{"compound": "Ca3AlO", "space_group": "Pm-3m, #221", "method": "r2SCAN", "reflectance at 450 nm [%]": 43, "reflectance at 550 nm [%]": 30, "reflectance at 633 nm [%]": 26, "reflectance at 650 nm [%]": 26}
{"compound": "BiSeBr", "space_group": "P3m1", "system": "sheet, 2 layers", "method": "PET-MAD-S 1.6+D3(BJ) (machine-learned potential)", "energy of cleavage [J/m²]": 0.3}
{"compound": "BaY3Si4", "space_group": "Pmmn, #59", "method": "r2SCAN", "modulus of elasticity in shear [GPa]": 24, "modulus of elasticity [GPa]": 61}
{"compound": "YCd2SbO6", "space_group": "R3, #146", "method": "HISS", "incompressibility [GPa]": 174}